First-principles data

Within r2SCAN, Co$_{2}$Fe$_{3}$ [I4/mmm] (remark: metallic, and in good metals electrons carry most of the heat) is found to have a ratio of bulk modulus to shear modulus of 1.83, a longitudinal sound velocity of 6.42 km/s, a transverse speed of sound of 3.61 km/s, an average speed of sound of 4.01 km/s, a Debye temp. of 529 K and a lower limit of lattice thermal conductivity of 1.5 W/(m·K).